compound	theory	remark	result
GaP(110) [F4̄3m] covered by Pd₃Sn(110) [Pm3̄m]	r2SCAN+rVV10 with HSE06 band edges	this method failed a lab check: a barrier's change between two metals on one substrate	Schottky barrier height for electrons 1.43 eV; Schottky barrier height for holes 0.78 eV
TaPt₂/AlGaN₂(101̄0) interface	r2SCAN with HSE06 band edges	this method failed its lab check	Schottky barrier height for electrons 1.71 eV; Schottky barrier height for holes 2.47 eV
GaF₃(112̄0) [R3̄c] covered by Ag(100) [Fm3̄m], lattice match 3	r2SCAN+rVV10 with HSE06 band edges	this method failed a lab check: a barrier's change between two metals on one substrate	Schottky barrier height for electrons 0.236 eV; Schottky barrier height for holes 7.53 eV
Hf(0001) on top of Ca-ended CaSnO₃(010) (orthorhombic perovskite type)	r2SCAN+rVV10 with HSE06 band edges	-	Schottky barrier height for electrons -0.20 eV